Computed values

The (10-10) surface of V2CrB6 [P6/mmm] (17.8 Å film) was studied in PBEsol+DMFT, where its electronic heat capacity coefficient γ equals 15.768 mJ/(mol K²).
TiPtSi [P63mc] was studied in PBEsol+DMFT, where its electronic heat capacity coefficient γ equals 3.072 mJ/(mol K²).
CoAg [P21/m] was studied in PBEsol+DMFT, where its electronic heat capacity coefficient γ equals 60.54 mJ/(mol K²).
Pt2NiAl3 [P-4m2] was studied in PBEsol+DMFT, where its electronic heat capacity coefficient γ equals 8.892 mJ/(mol K²).
Within PBEsol+DMFT, MoWB4 [Cm] is found to have an electronic heat capacity coefficient γ of 4.620 mJ/(mol K²).
Within PBEsol+DMFT, a (0 0 1)-oriented surface of PdCuSn [I4/mmm] (film 6.8 angstroms in thickness) is found to have an electronic heat capacity coefficient γ of 3.207 mJ/(mol K²).
TaV7Cr2Mn2 [I4mm] was studied in PBEsol+DMFT, where its electronic heat capacity coefficient γ equals 29.74 mJ/(mol K²).
Within PBEsol+DMFT, NbWSiC3 [P3m1] (-1.6% biaxial strain in the (10-10) plane) is found to have an electronic heat capacity coefficient γ of 6.462 mJ/(mol K²).
BaFeRhP2 [I-4m2] was studied in PBEsol+DMFT, where its electronic heat capacity coefficient γ equals 5.590 mJ/(mol K²).
Within PBEsol+DMFT, VWSiC3 [Cm] is found to have an electronic heat capacity coefficient γ of 6.996 mJ/(mol K²).
Mn4AlFeCo2C8 [C2] was studied in PBEsol+DMFT, where its electronic heat capacity coefficient γ equals 30.08 mJ/(mol K²).
Ta5Mo [P-3m1] was studied in PBEsol+DMFT, where its electronic heat capacity coefficient γ equals 15.570 mJ/(mol K²).
Within PBEsol+DMFT, LaRhSiP [P4/nmm] is found to have an electronic heat capacity coefficient γ of 3.932 mJ/(mol K²).
Within PBEsol+DMFT, Fe3GaAl [R-3m] is found to have an electronic heat capacity coefficient γ of 58.05 mJ/(mol K²).
Within PBEsol+DMFT, MnFeAl [P4/nmm] is found to have an electronic heat capacity coefficient γ of 26.466 mJ/(mol K²).
Within PBEsol+DMFT, Ni4Cu2Ag [Amm2] is found to have an electronic heat capacity coefficient γ of 75.81 mJ/(mol K²).